Computed values

DFT-r2SCAN run on Sc3ZrC3O in #47 finished: shear modulus of elasticity = 126 GPa, Young's modulus = 309 GPa